Within r²SCAN, AgBaCoH6 [#216] is found to have a cell volume (36 atoms) of 400.5 Å³. Within PBEsol, TaSi4C4Sn [#156] is found to have a volume of the conventional unit cell (Z = 1) of 128.1 Å³.